Calculated properties

Q: What does r²SCAN give for monoclinic CuGa6Ir5 (P2/m)?
A: The energy above hull is 75 meV/atom, the cohesive energy is 5.07 eV/atom, the states at Fermi level is 0.25 per eV per atom, the unenhanced Sommerfeld coefficient is 7.0 mJ/(mol K²), the density is 14.35 g/cm³ and the formation energy with spin-orbit coupling is -0.338 eV/atom.

Task: estimate the r²SCAN result for orthorhombic Ga9Sr5 (Cmcm).
Answer: energy above hull 38 meV/atom, cohesive energy 3.02 eV/atom, states at Fermi level 0.23 per eV per atom, unenhanced Sommerfeld coefficient 7.4 mJ/(mol K²) and density 5.18 g/cm³

Task: estimate the r²SCAN result for rhombohedral Gd4O9Sr3 (R3).
Answer: isochoric heat capacity (50 K) 83 J/(mol K), isochoric heat capacity (100 K) 187 J/(mol K), isochoric heat capacity (200 K) 298 J/(mol K), isochoric heat capacity (298 K) 344 J/(mol K), isochoric heat capacity (600 K) 384 J/(mol K) and isochoric heat capacity (1000 K) 394 J/(mol K)

Q: What does r²SCAN give for monoclinic ordered W0.3125Mo0.6875 (Pm)?
A: The energy above hull is 5 meV/atom, the cohesive energy is 6.36 eV/atom, the states at Fermi level is 0.52 per eV per atom, the unenhanced Sommerfeld coefficient is 1.23 mJ/(mol K²), the density is 13.03 g/cm³ and the formation energy with spin-orbit coupling is 0.006 eV/atom.